Calculated properties

r2SCAN+rVV10 predicts that Mo(110) on Al2O3(11−20) (corundum structure) (remark: this method failed a lab check: a work of adhesion's change between two substrates) has a work of separation W_sep of 2.11 J/m², a work of adhesion (capped at twice the metal surface energy) of 2.11 J/m² and a contact angle θ of 112 °.
r2SCAN+rVV10 gives TiN(001) on BN(0001) (layered boron nitride structure) (remark: this method failed its lab check) a work of separation W_sep of 0.51 J/m², a work of adhesion (capped at twice the metal surface energy) of 0.51 J/m² and a contact angle θ of 136 °.
r2SCAN+rVV10 predicts that tetragonal Sn(101) on a tetragonal NbP(101) substrate has a work of separation W_sep of 1.95 J/m², a smallest cross-interface atomic separation of 2.64 Å and a Φ(Sn) − Φ(NbP) of -0.44 eV.
r2SCAN+rVV10 predicts that D8m V5Si3(101) on a tetragonal Sr3SiO5(110) substrate (remark: this method failed a lab check: work of separation) has a work of separation W_sep of 1.60 J/m².